Calculated properties

Within r2SCAN+U, LiMnF4 in P21/c (element: Li) is found to have a mean binding energy of the Li of 5.79 eV per atom, a mean voltage for removing all the Li of 5.79 V, a swelling with the Li, against the emptied crystal of 11.9 %, an energy above rivals with all the Li removed of 43 meV per atom and a mean voltage of taking out all its Li of 5.79 V.